First-principles data

Zr₄W₃ (space group P6/mmm)
functional: DFT-r2SCAN
reflectance (450 nm): 60 %
reflectance (550 nm): 62 %
reflectance (633 nm): 61 %
reflectance (650 nm): 61 %

layered perovskite potassium tetrafluoronickelate
functional: r²SCAN+U
energy of formation: -2.77 eV per atom

YAg2Al5 (space group Immm)
functional: DFT-r2SCAN
electrons per atom (filled shells, Y 4d): 2.1
band centre from the Fermi level (filled shells, Y 4d): -2.48 eV
electrons per atom (filled shells, Ag 4d): 9.7
band centre from the Fermi level (filled shells, Ag 4d): -6.55 eV
electrons per atom (filled shells, Al 3p): 2.3
band centre from the Fermi level (filled shells, Al 3p): -3.91 eV

Y₂NiAuAl₆ (space group P4mm)
functional: DFT-r2SCAN
shear modulus: 48.7 GPa
Young's modulus: 125 GPa
Poisson ratio: 0.29
density: 5.32 g/cm³
hydrostatic bulk modulus: 98.6 GPa
universal anisotropy index: 0.24

Mg5GaSn (space group C2/m), (10-1) surface
functional: DFT-r2SCAN
remark: on (10−1), next to Mg
energy of H2's fragments side by side in r2SCAN: -0.27 eV

IrGe₄ (space group P3₁21), -3% isotropic strain within the (0001) plane
functional: vdW-DF-cx
theoretical band gap: 0.00 eV

La₂MgSb₄ (space group P4̄m2)
functional: r²SCAN+rVV10
bulk modulus: 55 GPa

Ca₃Ga₂O₆ (space group I4/mmm)
functional: DFT-r2SCAN
bulk over shear modulus: 2.66
longitudinal sound speed: 6.93 km/s
transverse sound speed: 3.47 km/s
mean sound speed: 3.89 km/s
Debye temperature: 503 K
minimum lattice thermal conductivity: 1.5 W/(m K)